ZrCrFe in Amm2 by r2SCAN => magnetic moment 0.3 μB per atom